Crystal  Symmetry  Method  Result
Ba2ZnAsP  #59  r2SCAN+rVV10  energy above hull 33 meV/atom; cohesive energy 3.66 eV/atom; density 5.02 g/cm³
Fr2USe3  #63  r2SCAN+rVV10  energy above hull 0.0 meV/atom; density 6.11 g/cm³; formation energy with spin-orbit coupling -1.484 eV/atom
Ba2CaMoO6  C2/m  r2SCAN  energy above hull 0.0 meV/atom; cohesive energy 5.83 eV/atom; density 5.70 g/cm³
C2H20CdN6O12S2  #2  r2SCAN+rVV10  energy above hull 40 meV/atom; cohesive energy 3.98 eV/atom; density 2.24 g/cm³